Calculated properties

| Crystal | Space group | Method | Remark | Result |
|---|---|---|---|---|
| orthorhombic ordered Mg0.5Zn0.5 | #59 | PET-OMat-S (machine-learned potential) | - | unit-cell volume 74.11 Å³; number of atoms in the cell 4; volume per atom 18.53 Å³ |
| rhombohedral ordered SnCdSe0.5Te1.5 | #166 | PET-OMAD-S (machine-learned potential) | - | unit-cell volume (hexagonal axes) 662.2 Å³; number of atoms in the cell 24 |
| trigonal Pt2SnSSe5 | #156 | r²SCAN+D3(BJ) | - | unit-cell volume 201.2 Å³; number of formula units Z 1 |
| defect chalcopyrite Ga2HgS4 | #82 | PBE+D3 | - | unit-cell volume 313.3 Å³; number of atoms in the cell 14 |
| monoclinic InTbSiO5 | #15 | r²SCAN+rVV10 | - | unit-cell volume 816.6 Å³; number of formula units Z 8 |
| trigonal VCuSr3N3 | #147 | HSE | - | unit-cell volume (Z = 4) 664.6 Å³; volume per atom 20.77 Å³ |
| orthorhombic ZnNiLu | #62 | GGA-PBE | - | unit-cell volume (Z = 4) 203.2 Å³ |
| orthorhombic CuIr | #70 | LDA | - | unit-cell volume 199.9 Å³; number of atoms in the cell 16 |
| cubic SnIn3 | #221 | LDA | - | unit-cell volume (4 atoms) 100.5 Å³ |
| trigonal Pb3Mg3Sb2WO14 | #150 | CHGNet 0.3.0 (machine-learned potential) | - | unit-cell volume (23 atoms) 360.7 Å³ |
| monoclinic ordered Hf0.5Ti0.5CoB3 | #12 | r²SCAN | - | unit-cell volume (40 atoms) 345.5 Å³ |
| hexagonal B2NP | #187 | rev-vdW-DF2 | - | unit-cell volume 49.13 Å³; number of formula units Z 1 |
| B1 RbF | - | LDA | - | unit-cell volume 163.4 Å³; number of atoms in the cell 8; volume per atom 20.43 Å³ |
| rhombohedral Hg2SeTe | #166 | MACE-MPA-0 (machine-learned potential) | - | unit-cell volume (hexagonal axes) 324.9 Å³; number of formula units Z 3 |
| orthorhombic Ni3Co3W2 | #47 | GGA-PBEsol | - | unit-cell volume (8 atoms) 90.98 Å³; volume per atom 11.37 Å³ |
| Cd2Hg2S3Te | P3m1 | PBE+D3 | - | unit-cell volume 224.6 Å³; number of atoms in the cell 8 |
| orthorhombic AlY2N3 | #71 | PET-MAD-S 1.6 (machine-learned potential) | - | unit-cell volume 152.8 Å³; number of formula units Z 2 |
| orthorhombic Pt7Ni3B | #63 | r²SCAN | - | unit-cell volume 600.6 Å³; number of atoms in the cell 44 |
| monoclinic Pt2Pd | #12 | EAM (force field) | - | unit-cell volume (Z = 4) 178.2 Å³ |
| orthorhombic Sn8AuPd | #21 | PET-OMat-S (machine-learned potential) | - | unit-cell volume (Z = 2) 514.0 Å³ |
| trigonal MoW2GeC4 | #156 | r²SCAN | - | unit-cell volume (8 atoms) 100.6 Å³ |
| V5Se4 | I4/m | CHGNet 0.3.0 (machine-learned potential) | - | unit-cell volume (18 atoms) 291.4 Å³; volume per atom 16.19 Å³ |
| monoclinic AlRuO4 | #14 | HSE12s | doubtful | unit-cell volume 114.0 Å³; number of atoms in the cell 12 |
| tetragonal Na3Ba2Se2Te2 | #139 | PET-OMAD-S (machine-learned potential) | - | unit-cell volume (Z = 2) 564.4 Å³; volume per atom 31.35 Å³ |
| tetragonal W4VSi3 | #140 | GGA-PBEsol | - | unit-cell volume 442.2 Å³; number of formula units Z 4 |
| Sr3RhAu2 | Pnma | r²SCAN | - | unit-cell volume 690.5 Å³; number of atoms in the cell 24 |
| TiV4Mo | Cmmm | r²SCAN | - | unit-cell volume (12 atoms) 170.3 Å³ |
| monoclinic Ga2BAlN3P | #6 | r²SCAN | - | unit-cell volume (Z = 1) 91.59 Å³; volume per atom 11.45 Å³ |
| cubic Zn13Ba | #226 | r²SCAN | - | unit-cell volume (Z = 8) 1812 Å³; volume per atom 16.18 Å³ |
| monoclinic ordered Hf0.5Zr0.5TiTe3 | #6 | r²SCAN | - | unit-cell volume 271.1 Å³; number of atoms in the cell 10 |
| monoclinic AmK4O4 | #12 | r²SCAN | - | unit-cell volume 352.4 Å³; number of formula units Z 2 |
| tetragonal In7Ir2Ca | #139 | MACE-MPA-0 (machine-learned potential) | - | unit-cell volume 472.1 Å³; number of atoms in the cell 20; volume per atom 23.60 Å³ |